Computed values

compound  symmetry  case  experiment  functional  result
LaYO3  Ibca, no. 73  at T = 600 K  -  r2SCAN meta-GGA  median mean free path of heat-carrying phonons 36 nm; median group velocity of heat-carrying phonons 2.9 km/s; median lifetime of heat-carrying phonons 11 ps
NbMoO4  Cmmm  -  -  r2SCAN+U  Bader partial charge averaged over Nb sites 2.88 e; Bader partial charge averaged over Mo sites 2.06 e; Bader partial charge averaged over O sites -1.23 e
LaSb5O12(10-14)/rhombohedral GeTe(11-20) stack  -  -  -  r2SCAN+rVV10  separation work 0.66 J m⁻²; minimum atom–atom distance between film and substrate 1.78 angstrom; dipole potential step across the interface -0.44 eV
MgAl2S4  R-3m  Si on Al's site  -  r2SCAN+rVV10 with HSE06 band edges  trap level Et − Ev (+/-) 1.84 eV; trap depth Ec − Et (+/-) 1.14 eV
Na3Li2I3Br2  I4/mmm  -  -  HSE06 hybrid DFT  calculated band gap 4.73 eV
KPrS2(10-14)/SnO2(101) stack  -  -  -  r2SCAN+rVV10  separation work 0.95 J m⁻²; minimum atom–atom distance between film and substrate 2.40 angstrom; dipole potential step across the interface -1.72 eV
VRu2Zn  P4/mmm, no. 123  -  -  HSE06 hybrid DFT  cell volume per atom 13.2 Å³ per atom
Ag2CdSiSeS3  Cm, no. 8  -  -  r2SCAN meta-GGA  net magnetization 0.00 μB/atom
Cu4HfS4  I-42m, no. 121  -  -  r2SCAN meta-GGA  magnitude of e²qQ/h at the S site 3.89 MHz; highest nuclear quadrupole resonance frequency of sulfur 1.95 MHz
Ce3Mn4Si4  Immm, no. 71  -  -  r2SCAN meta-GGA  formation energy per atom -0.56 eV per atom
La2MgAu3Sn4  P-4m2, no. 115  -  -  r2SCAN meta-GGA  n(Sn 5s) per atom summed over filled states 1.5; occupied Sn 5s band center relative to the Fermi level -7.73 eV; n(Sn 5p) per atom summed over filled states 3.1; occupied Sn 5p band center relative to the Fermi level -3.15 eV
monoclinic Li2SnO3  -  -  density = 4.98 g/cm³ (β, single crystal, X-ray density, X-ray diffraction)  r2SCAN meta-GGA  shear elastic modulus 58.2 GPa; Young's modulus E 146 GPa; Poisson's ratio ν 0.25; mass density 5.03 g/cc; bulk modulus of elasticity 96.5 GPa; elastic anisotropy (universal index) 2.1
SrCo2In5  Immm, no. 71  -  -  r2SCAN meta-GGA  maximum integrated spin magnetization within an atomic sphere 1.54 μB
ZnMn(CO3)2  R-3, no. 148  -  -  r2SCAN+U  shear elastic modulus 52.3 GPa; Young's modulus E 137 GPa; Poisson's ratio ν 0.31; mass density 4.06 g/cc; bulk modulus of elasticity 118 GPa; elastic anisotropy (universal index) 0.67
Na2Au2P2S6  C2  -  -  r2SCAN meta-GGA  mh* (∥ b) 0.42 m_e; hole effective mass mh* at 2° from [100] 3.9 m_e; hole effective mass at 2° from the normal to the ab plane 9.5 m_e
LaMgPtZn2  Imm2, no. 44  -  -  r2SCAN meta-GGA  shear elastic modulus 25.0 GPa; Young's modulus E 67.6 GPa; Poisson's ratio ν 0.35; mass density 7.92 g/cc; bulk modulus of elasticity 75.6 GPa; elastic anisotropy (universal index) 0.81
Ni4ZnSi  C2/m, no. 12  -  -  r2SCAN meta-GGA  lightness (L*) 79; a* (CIELAB colour) 1; CIE 1976 b* coordinate 10; chroma in the CIE L*a*b* colour space 10
Cu4W3MoO16  P1  -  -  HSE06 hybrid DFT  calculated band gap 3.40 eV
Ir7Sn4B3  P63/m, no. 176  -  -  r2SCAN meta-GGA  n(B 2p) per atom summed over filled states 2.5; occupied B 2p band center relative to the Fermi level -5.14 eV
orthorhombic ZnSiN2  Pna21  N on Zn's site  -  HSE06 hybrid DFT  E_ZPL (electron capture, initial charge 0) 2.46 eV; classical barrier for electron capture by multiphonon emission at a center of charge 0 0.04 eV
CaBi6V4O20  P-1  Co on V's site, site 2i at 0.34 0.38 0.25  -  r2SCAN with HSE06 band edges  N_unpaired (q = +2) 2; N_unpaired (q = 0) 4; N_unpaired (q = -1) 5; N_unpaired (q = -2) 4; N_unpaired (q = -3) 3
Ba2Pd3AgGe4  P-4m2, no. 115  -  -  r2SCAN meta-GGA  average Bader volume per Ba atom 24.7 Å³; average Bader volume per Pd atom 21.8 Å³; average Bader volume per Ag atom 20.5 Å³; average Bader volume per Ge atom 20.0 Å³
Ba5Ga4  C2/m  -  -  r2SCAN meta-GGA  plasma energy ħω_p 2.27 eV; Fermi velocity vF (rms) 3.68 ×10⁵ m/s; ρ0λ product 37.2 ×10⁻¹⁶ Ω m²; lowest Drude plasma frequency 2.05 eV; ωp,max 2.64 eV; resistivity × MFP along the best axis 28.4 ×10⁻¹⁶ Ω m²
InGa2As3  Cc, no. 9  As antisite on the Ga site (As_Ga), site at 0.0 0.42 -0.0, multiplicity 4, Wyckoff letter a  -  r2SCAN+rVV10 with HSE06 band edges  luminescence band width at 300 K for capture of an electron by the defect with charge +2 0.24 eV